Simulation summary

Crystal & Symmetry & Method & Unit-cell volume [Å³] & Number of atoms in the cell \\
\hline
Ti3WCN3 & No. 123 & GGA-PBEsol & 76.37 & 8 \\